According to GLLB-SC, BaSr2AgCdS3F3 (P-4m2, #115) has a calculated excess of the least direct gap over the band gap in GLLB-SC of 0.00 eV. According to GLLB-SC, InAl2N3 (Cmc21) has a calculated excess of the least direct gap over the band gap in GLLB-SC of 0.00 eV.